First-principles data

revPBE+D3(BJ) gives B1 KF a unit cell volume (Z = 4) of 154.4 Å³. DFT-r2SCAN predicts that ScHfInAl (#99) has a unit-cell volume of 81.28 Å³ and a number of formula units Z of 1. DFT-r2SCAN predicts that Ca₆CuSn₂N (#225) has a volume of the unit cell of 1060 Å³ and a number of formula units Z of 4. DFT-r2SCAN gives YNi2In (Fm-3m) a volume of the unit cell of 269.4 Å³ and a number of formula units Z of 4. r2SCAN-L gives L12 Pt₃Al a unit cell volume of 60.07 Å³ and a number of atoms in the cell of 4. DFT-PBEsol predicts that FePt3 (P4/mmm) has a volume of the unit cell of 57.44 Å³ and a number of formula units Z of 1. WC gives NbVN2 (Pmm2) a volume of the conventional unit cell of 38.39 Å³ and a number of atoms in the cell of 4. DFT-r2SCAN predicts that Hf₄AlSi (#124) has a conventional cell volume (Z = 2) of 232.4 Å³.